DFT-r2SCAN run on SnCoV6 in Pm-3, no. 200 finished: magnitude of e²qQ/h at the Co site = 12.5 MHz, highest-frequency Co NQR line = 2.65 MHz, electric field gradient Vzz at Sn = -0.61 ×10²¹ V/m², Sn-site field-gradient asymmetry parameter = 0.85
r2SCAN+rVV10 with HSE06 band edges run on F-43m GaAs(100)/P4/nmm AgLaOS(001) finished: VBO (GaAs relative to AgLaOS) = 0.894 eV, CBO (GaAs relative to AgLaOS) = -0.194 eV
r2SCAN+rVV10 run on Bi2EuCa2 in P-3m1, no. 164 finished: energy above the convex hull = 32 meV per atom, E_coh per atom = 3.43 eV/atom, crystal density = 5.91 g cm⁻³, DFT+SOC formation energy = -1.025 eV/atom
DFT-r2SCAN run on Ti4FeIr5 in P4/mmm finished: unscreened Drude plasma frequency ħω_p = 4.53 eV, lowest principal unscreened plasma frequency = 2.39 eV, lowest-energy plasmon = 11.61 eV, solar absorptance of an opaque sample = 44 %, VLT (10 nm film) = 18 %, hyperbolic bandwidth = 0.00 eV